First-principles data

amorphous Hf93Al7 oxide / r²SCAN+rVV10 (remark: a learned potential made the glass) / mean Born charge (Al): 3.22 e / mean Born charge (Hf): 4.98 e / mean Born charge (O): -2.47 e
non-crystalline Se-As-Te (31 at.% As and 17 at.% Te, balance Se) / r²SCAN+rVV10 (remark: a learned potential made the glass) / mean Born charge (As): 1.89 e / mean Born charge (Se): -1.20 e / mean Born charge (Te): 0.25 e
non-crystalline titanium germanium tantalum oxide (Ti$_{0.46}$Ge$_{0.33}$Ta$_{0.21}$O$_{2.105}$) / r²SCAN+rVV10 (remark: a learned potential made the glass) / mean Born charge (Ge): 3.97 e / mean Born charge (O): -2.27 e / mean Born charge (Ta): 5.84 e / mean Born charge (Ti): 4.85 e